DFT results

r2SCAN meta-GGA gives FeGa2La (space group Cmmm, orthorhombic) a density of states at the Fermi level of 0.36 per eV per atom.
HSE06+SOC predicts that n-type carriers in In3ScTe6Y2 (space group C2/m, monoclinic) has a peak thermoelectric power factor per relaxation time at 300 K of 21 ×10¹⁰ W/(m K² s), a peak thermoelectric power factor per relaxation time at 600 K of 37 ×10¹⁰ W/(m K² s) and a peak thermoelectric power factor per relaxation time at 900 K of 48 ×10¹⁰ W/(m K² s).
r2SCAN with hybrid band edges predicts that Hf0.9Sm0.1O1.95 on a 4H-SiC substrate (remark: a learned potential made the glass; 4f levels left out) has a valence band offset Ev(4H-SiC) − Ev(Hf0.9Sm0.1O1.95) of 2.126 eV.
r2SCAN meta-GGA predicts that Ba(OH)Br (space group Pnma) has a magnetic moment per atom of 0.0 μ_B/atom.
r2SCAN meta-GGA gives Al4GeO8 (space group C2/m, monoclinic) a splitting of the top two valence bands of 0.34 eV.
r2SCAN+rVV10 predicts that Bi2MgTe4 (space group R-3m) has a mean Bader basin volume V_Bader of Bi of 26.7 Å³, a mean Bader basin volume V_Bader of Mg of 7.0 Å³ and a mean Bader basin volume V_Bader of Te of 42.6 Å³.
vdW-DF predicts that AsBaSb (space group Amm2, orthorhombic) (under an applied pressure of 4.5 GPa) (remark: doubtful) has a density of states N(E) averaged over approximately EF ± 0.2 eV of 0.328 states/eV per atom.
HSE06+SOC predicts that p-type carriers in AsGa3S3 (space group Cm, monoclinic) has a Seebeck coefficient (1e+18 cm⁻³ doping, 300 K) of 540 μV K⁻¹, a Seebeck coefficient (1e+19 cm⁻³ doping, 300 K) of 343 μV K⁻¹, a Seebeck coefficient (1e+20 cm⁻³ doping, 300 K) of 161 μV K⁻¹ and a Seebeck coefficient (1e+21 cm⁻³ doping, 300 K) of 31 μV K⁻¹.